{"formula": "tetragonal VMoPd4", "sg": "P4/mmm", "xc": "r²SCAN", "net magnetic moment μ [μB per atom]": 0.00}
{"formula": "monoclinic CaCu3HfTc3O12", "sg": "P21/m", "xc": "r²SCAN+U", "net magnetic moment μ [μB per atom]": 0.15}
{"formula": "monoclinic Tl2SrPu3O12", "sg": "C2/m", "xc": "r²SCAN", "net magnetic moment μ [μB per atom]": 0.00}
{"formula": "orthorhombic Mn5Pd6Zn", "sg": "Immm", "xc": "r²SCAN", "net magnetic moment μ [μB per atom]": 0.00}
{"formula": "monoclinic NbVMoO6", "sg": "C2/c", "xc": "r²SCAN+U", "net magnetic moment μ [μB per atom]": 0.44}
{"formula": "orthorhombic Ba2Zn5Ga3", "sg": "Amm2", "xc": "r²SCAN", "net magnetic moment μ [μB per atom]": 0.00}
{"formula": "hexagonal CaHf3N4", "sg": "P63/mmc", "xc": "r²SCAN", "net magnetic moment μ [μB per atom]": 0.00}
{"formula": "orthorhombic CuMnZrS4", "sg": "Imma", "xc": "HSE06", "net magnetic moment μ [μB per atom]": 0.57}
{"formula": "orthorhombic MnNi5", "sg": "Cmmm", "case": "+1.12% shear, axes [100] and [010]", "xc": "HISS", "net magnetic moment μ [μB per atom]": 1.54}
{"formula": "rutile-type zirconia", "xc": "PBEsol", "net magnetic moment μ [μB per atom]": 0.00}
{"formula": "LiBrF4", "sg": "P4/nmm", "xc": "r²SCAN+rVV10", "net magnetic moment μ [μB per atom]": 0.00}
{"formula": "Ba3CaGeN4", "sg": "C2", "xc": "r²SCAN", "net magnetic moment μ [μB per atom]": 0.00}
{"formula": "tetragonal NaCePuCl6", "sg": "P42nm", "xc": "r²SCAN+U", "net magnetic moment μ [μB per atom]": 0.78}
{"formula": "cubic Pd3VTe4", "sg": "P-43m", "xc": "r²SCAN+rVV10", "net magnetic moment μ [μB per atom]": 0.20}
{"formula": "tetragonal InAl4As5", "sg": "I-4", "xc": "r²SCAN+rVV10", "net magnetic moment μ [μB per atom]": 0.00}
{"formula": "Rh4Ni", "sg": "R-3m", "case": "(0001) surface, 10.7 Å film", "xc": "PBEsol", "net magnetic moment μ [μB per atom]": 0.19}